DFT results

As measured, LaSn3 (Pm-3m) has a Sommerfeld coefficient of 11.6 mJ/(mol K²).
Q: What does PBEsol + spin-orbit coupling give for L12 LaSn<sub>3</sub>?
A: The Δ<sub>SC</sub> is 0.56 meV, the superconducting gap spread is 24 %, the London magnetic penetration depth is 40 nm, the ξ is 170 nm, the renormalized Sommerfeld coefficient γ<sub>0</sub>(1 + λ<sub>ep</sub>) is 11 mJ/(K² mol of formula units) and the spin-summed density of states at the Fermi energy is 0.66 per eV per atom.

Task: estimate the r2SCAN result for Y<sub>2</sub>Fe<sub>17</sub>C<sub>2</sub> [C2/m].
Answer: energy above the convex hull 50 meV/atom, E<sub>coh</sub> 4.93 eV/atom, DOS(E<sub>F</sub>) 0.47 per eV per atom, γ<sub>band</sub> 23.3 mJ/(mol K²) and volumetric mass density 7.08 g/cc

Task: estimate the r2SCAN result for Cu<sub>5</sub>Sn<sub>4</sub> in which gold replaces 3 of 15 copper atoms.
Answer: relative volume of formation -4.59 %, ΔH<sub>f</sub> -0.0599 eV/atom and signed distance to the convex hull of competing phases (negative if stable) 0.021 eV/atom

Q: What does r2SCAN give for YPt<sub>9</sub>Sn<sub>2</sub> [P4/mmm]?
A: The energy above the convex hull is 2 meV/atom, the E<sub>coh</sub> is 5.76 eV/atom, the DOS(E<sub>F</sub>) is 0.47 per eV per atom, the γ<sub>band</sub> is 13.3 mJ/(mol K²), the volumetric mass density is 17.36 g/cc and the ΔE<sub>f</sub> with SOC is -0.570 eV/atom.